crystal & symmetry & functional & remark & result \\
\hline
monoclinic Mg$_2$TaVO$_6$ & No. 11 & r2SCAN+U & - & critical temperature for antiferromagnetic order 20 K; mean-field critical temperature 37 K; Curie-Weiss temperature θ$_{CW}$ -24 K; bandwidth of the spin-wave dispersion 11 meV; maximum spin-wave velocity 5.2 km s⁻¹; lowest spin-wave speed c$_{min}$ 0.77 km s⁻¹ \\
hexagonal Hf$_4$GeC$_3$ & No. 194 & r2SCAN & - & resistivity–mean free path product along the worst axis 19.4 ×10⁻¹⁶ Ω m² \\
amorphous Zn40In28Hf18Ge14 oxide & - & r2SCAN+rVV10 & a learned potential made the glass; this method failed its lab check; its conductivities tend to be low & κ$_{AF}$ at 100 K 0.420 W/m·K; κ$_{AF}$ at 150 K 0.550 W/m·K; κ$_{AF}$ at 200 K 0.639 W/m·K; κ$_{AF}$ at 250 K 0.701 W/m·K; κ$_{AF}$ at 400 K 0.797 W/m·K; κ$_{AF}$ at 500 K 0.826 W/m·K \\
rhombohedral Ti$_6$Co$_7$ & No. 166 & MACE-MPA-0 (machine-learned potential) & - & V/N 13.1 Å³ per atom \\